Calculations on NaNbO2 (P63/mmc) with PET-MAD-S 1.6 (machine-learned potential) yield a Tr(κ$_L$)/3 at 300 K of 25.58 W/m·K, a lattice thermal conductivity perpendicular to the c axis at 300 K of 35.11 W/m·K, a lattice thermal conductivity in the c direction at 300 K of 6.541 W/m·K and an average lattice thermal conductivity of the isotopically pure crystal at 300 K of 25.59 W/m·K.
Calculations on Fe3C-type Pd$_3$Si with hybrid DFT (HSE06) yield a formation energy from the elements of -0.74 eV/atom. In experiments on it, the formation enthalpy is -253 kJ/mol (298 K).
With r2SCAN+rVV10, we obtain for SrBi3 (Pm-3m) a Sr–Bi nearest-neighbor distance of 3.55 Å.
Calculations on Y substituting for Hf complexed with interstitial F in m-HfO$_2$ with hybrid DFT (HSE06) (remark: the host may rearrange around Y_Hf–F_i(-1); Y_Hf–F_i can rearrange into a lower defect) yield a (2-/-) thermodynamic transition level above the valence band edge of 1.61 eV and a (2-/-) thermodynamic transition level below the conduction band edge of 4.07 eV.
With DFT (r2SCAN), we obtain for V4GeC2P (P-6m2) a V 3d orbital occupancy per atom of 3.9, a mean energy of the filled vanadium 3d states measured from the Fermi level of -2.99 eV, a Ge 4s orbital occupancy per atom of 1.5, a mean energy of the filled germanium 4s states measured from the Fermi level of -9.15 eV, a Ge 4p orbital occupancy per atom of 2.8 and a mean energy of the filled germanium 4p states measured from the Fermi level of -3.82 eV.
With r2SCAN+rVV10, we obtain for Rb$_2$MnZr$_3$S$_8$ (R3m) an electron DOS effective mass of 2.4 m₀, a conduction-band effective DOS at 300 K of 9.3e+19 per cm³, an energy separation to the next conduction band of the same spin of 0.01 eV, a m$_h$ of 2.4 m₀, a hole density-of-states effective mass of 4.9 m₀ and an effective density of states for holes at T = 300 K of 2.8e+20 per cm³.
With DFT (r2SCAN), we obtain for CaNiGaSi (R3m) a hyperbolic window width of 0.00 eV and a ⟨ε$_2$^inter⟩ (800–2500 nm) of 17.
Calculations on YZr2Au (P4mm) with DFT (r2SCAN) yield an atomic volume of 23.7 Å3/atom.
With DFT (r2SCAN), we obtain for Ti2CN (P4/mmm) (at 600 K) (remark: metallic, and in good metals electrons carry most of the heat; by r2SCAN, their part is 48 W/(m K) at 300 K; the lattice part leaves out scattering by electrons, so may be too high) a lattice thermal conductivity (κ$_l$) along [100] of 17 W/m·K, a κ$_{lat}$ (b axis) of 17 W/m·K and a lattice thermal conductivity along the c axis of 17 W/m·K.
Calculations on CaIrO3-type MgSiO$_3$ with DFT (r2SCAN) yield a lowest optical-branch frequency at the BZ center (negative for an imaginary mode) of 206.8 cm-1, a Tr(κ$_L$)/3 at 300 K of 16.76 W/m·K and an average lattice thermal conductivity of the isotopically pure crystal at 300 K of 17.05 W/m·K. In the lab, MgSiO3 (enstatite, Pbca) shows a thermal conductivity of 4.47 W/(m K) (293 K).
Calculations on Cu$_3$AuSn (P2$_1$3) with DFT (r2SCAN) yield a Cu 3d PDOS at E$_F$ (states/eV/Cu atom) of 0.095, an Au 5d PDOS at E$_F$ (states/eV/Au atom) of 0.13, a Sn 5s PDOS at E$_F$ (states/eV/Sn atom) of 0.15 and a Sn 5p PDOS at E$_F$ (states/eV/Sn atom) of 0.40.
Calculations on La$_2$Rh$_4$P$_3$ (I$\bar{4}$m2) with DFT (r2SCAN) yield a formation energy from the elements of -1.24 eV/atom.
With r2SCAN shifted to the HSE06 gap, we obtain for Hf$_3$Ni$_4$As$_4$ (I$\bar{4}$2m) a calculated optical absorption onset relative to E$_g$ of 0.45 eV, a photon energy at which the direct absorption coefficient reaches 10 μm⁻¹ of 1.60 eV, an α$_{direct}$ at λ = 589 nm of 31 per μm and a limiting efficiency of a 0.5-micrometre-thick solar cell based on the direct absorption spectrum of 17.1 %.
Calculations on Tl$_3$La$_2$TbS$_6$ (C2/m) with r2SCAN+rVV10 shifted to the HSE06 gap yield a n$_a$(589 nm) of 2.71, a n (E ∥ b, λ = 589 nm) of 2.71 and a refractive index along c* at a wavelength of 589 nm of 2.74.
Calculations on free holes in LiC$_5$H$_3$O$_2$N$_4$·2H$_2$O (P1) with r2SCAN+SOC (remark: The holes are so heavy that they may hop rather than move in bands, which the calculation assumes) yield a (PF/τ)_max (300 K) of 6.3 ×10¹⁰ W/(m K² s), a (PF/τ)_max (600 K) of 5.2 ×10¹⁰ W/(m K² s) and a (PF/τ)_max (900 K) of 3.9 ×10¹⁰ W/(m K² s).
Calculations on interstitial Na in tetragonal perovskite BaTiO$_3$ (in the growth that favours it most) with r2SCAN with HSE06 band edges (remark: By its imaginary polar vibration the perfect crystal would distort at 0 K, and these numbers are for the undistorted form) yield a charge-state 0 formation energy (E$_F$ at the VB maximum) of 3.24 eV.